{"compound": "ordered Mg0.4Hg0.2Zn0.4Se", "space_group": "I-4m2", "method": "Boltzmann equation in r²SCAN+rVV10", "relative coherence contribution to the lattice thermal conductivity at 300 K (dispersion-corrected r2SCAN) [%]": 4.00, "ratio of κ_L in the most conductive direction to that in the least conductive at 300 K (Boltzmann transport, r²SCAN)": 3.38, "κ_lat along the lowest-conductivity axis (T = 300 K, BTE, r²SCAN) [W/(m·K)]": 0.96, "mean phonon Γ/ω (r2SCAN+vdW, 300 K) [%]": 2.8, "orientation-averaged phonon thermal conductivity at 300 K from r²SCAN Boltzmann transport calculations [W/(m·K)]": 2.47}